Calculated properties

Within DFT (r2SCAN), Hg3Be3S4Se2 (P3m1) is found to have a volume of the conventional unit cell (12 atoms) of 247.6 Å³ and a volume per atom of 20.64 Å³.
FeF3 (iron trifluoride) (P63/mcm) was studied in r2SCAN+U, where its volume of the conventional unit cell equals 113.0 Å³, its number of atoms in the cell equals 8 and its volume per atom equals 14.12 Å³.
Zr2MgN3Cl (P4/mmm) was studied in MACE-MPA-0 (machine-learned potential), where its conventional cell volume (7 atoms) equals 97.26 Å³.
Ba2AsCl (R-3m) was studied in DFT (PBEsol), where its unit cell volume (hexagonal axes) equals 421.0 Å³ and its number of formula units Z equals 3.
Hg4SiGe3 (R3m) was studied in DFT (LDA), where its unit-cell volume (hexagonal axes) equals 592.6 Å³ and its number of atoms in the cell equals 24.
Zn3Ca2Ba2HgO8 (P4/mmm) was studied in PET-OMAD-S (machine-learned potential), where its cell volume V (16 atoms) equals 240.8 Å³ and its volume per atom equals 15.05 Å³.
Within DFT (PBEsol), NiRuCu6 (P4/mmm) is found to have a volume of the unit cell of 92.50 Å³ and a number of formula units Z of 1.
Within DFT (LDA), Sc3LuO6 (R-3) is found to have a cell volume V (hexagonal axes, Z = 3) of 370.1 Å³.
Mg3GeO (Pm-3m) was studied in DFT (r2SCAN), where its conventional cell volume (Z = 1) equals 73.96 Å³.
Cu2HgSbS4 (I-42m) was studied in DFT (r2SCAN), where its cell volume V equals 352.0 Å³, its number of formula units Z equals 2 and its volume per atom equals 22.00 Å³.
Within DFT (r2SCAN), Zr2FeCo5B2 (P4/mbm) is found to have a unit cell volume (Z = 2) of 229.6 Å³.
Ru3NiSi8 (Pm-3m) was studied in DFT (PBE), where its unit-cell volume equals 176.8 Å³, its number of formula units Z equals 1 and its volume per atom equals 14.73 Å³.
Within PW91, NaNbO3 (sodium niobium oxide) (R3m) is found to have a unit-cell volume (hexagonal axes, 15 atoms) of 190.9 Å³.
Within SevenNet-l3i5 (machine-learned potential), Ta2Y5LaO14 (C2/m) is found to have a volume of the conventional unit cell of 604.9 Å³ and a number of formula units Z of 2.
Within revTPSS, Ga7Co2Mg3 (C2/c) is found to have a unit cell volume of 771.8 Å³ and a number of atoms in the cell of 48.
Within DFT (r2SCAN), In3Pt2 (P-3m1) is found to have a unit-cell volume of 100.5 Å³, a number of formula units Z of 1 and a volume per atom of 20.11 Å³.